{"formula": "BePtPdLi", "sg": "F-43m", "xc": "r²SCAN", "magnetic moment per atom [μB/atom]": 0.00}